amorphous Si84Zr16 oxynitride with 79% N by r²SCAN+rVV10 (remark: a learned potential made the glass) => density (d) 3.407 g/cm^3, Young's modulus of elasticity 196.013 GPa, avg. CN of cations 4.289, average bond length d_avg 1.825 Å, formation energy per atom (E_form) -1.516 eV/atom
trigonal Ni6O11V2 (P-3) by r²SCAN+U => theoretical density 4.66 g/cm^3, energy relative to the most stable decomposition products 172 meV/atom
hexagonal N6ScTa3 (P6_322) by r2SCAN => theoretical density 8.81 g/cm^3, energy relative to the most stable decomposition products 419 meV/atom, cohesive energy 6.70 eV/atom
orthorhombic In2O6SnZn (Pcca) by r²SCAN+rVV10 => theoretical density 6.90 g/cm^3
amorphous Ta2O5-BaO-La2O3-GeO2 (29 mol% BaO, 18.3 mol% GeO2 and 13 mol% La2O3, balance Ta2O5) by r²SCAN+rVV10 (remark: a learned potential made the glass) => mass per unit volume 6.88 g/cm^3
TaAlB4 (Cmcm), no spin by r2SCAN => theoretical density 7.85 g/cm^3, DOS at the Fermi level 0.071 per eV per atom
amorphous Ta2O5-TiO2-GeO2-Nb2O5 (31 mol% TiO2, 28.2 mol% GeO2 and 5.6 mol% Nb2O5, balance Ta2O5) by r²SCAN+rVV10 (remark: a learned potential made the glass) => mass per unit volume 5.80 g/cm^3
monoclinic CdCu2P4Si (Pc) by r2SCAN => theoretical density 4.81 g/cm^3, cohesive energy 3.45 eV/atom
rhombohedral lead hexachloroplatinate (R-3m) by r²SCAN+rVV10 => theoretical density 4.81 g/cm^3
monoclinic Br7IrPt (C2/c) by r²SCAN+rVV10 => theoretical density 6.42 g/cm^3, energy relative to the most stable decomposition products 10 meV/atom, cohesive energy 3.01 eV/atom
amorphous Se50Sb20Te16Ge14 by r²SCAN+rVV10 (remark: a learned potential made the glass) => density (d) 4.903 g/cm^3, Young's modulus of elasticity 16.1 GPa, average atomic coordination 2.52, average bond length d_avg 2.563 Å, formation energy per atom (E_form) -0.145 eV/atom
amorphous S63Se24P13 by r²SCAN+rVV10 (remark: a learned potential made the glass) => density (d) 2.574 g/cm^3, Young's modulus of elasticity 10.404 GPa, average atomic coordination 2.126, average bond length d_avg 2.154 Å, formation energy per atom (E_form) 0.020 eV/atom
amorphous Al0.7Zr0.24Si0.06OxNy (N/(N+O) = 0.5) by r²SCAN+rVV10 (remark: a learned potential made the glass) => mass per unit volume 3.88 g/cm^3
zinc-blende CoO (F-43m) by r2SCAN => theoretical density 5.44 g/cm^3, energy relative to the most stable decomposition products 65 meV/atom, cohesive energy 4.88 eV/atom [measured: CoO (Fm-3m): cohesive energy = 911.8 kJ/mol (298 K); CoO (phase not stated): density = 6.45 g/cm³ (cubic)]
triclinic (CH3Cl)2(Cl2) (P-1) by rev-vdW-DF2 => theoretical density 1.62 g/cm^3, energy relative to the most stable decomposition products 169 meV/atom
triclinic Al17N3O21 (P1) by r2SCAN => theoretical density 3.70 g/cm^3, energy relative to the most stable decomposition products 52 meV/atom, cohesive energy 6.31 eV/atom